Computed values

At the PBEsol level, monoclinic CaTiMn4Si4 (C2/m) (remark: another spin order may be lower) shows a total spin moment of 6.55 μB per formula unit.
At the r2SCAN level, RaCeN2 (P4/nmm) shows a total magnetic moment of 0.00 μB/formula unit.